Simulation summary

With LDA, we obtain for divanadium pentoxide (P-1, no. 2) an average electron effective mass of 2.71 m0.

With r2SCAN+rVV10, we obtain for C14H16NiO2P2Se4 (P-1, no. 2) an average electron effective mass of 3.30 m0.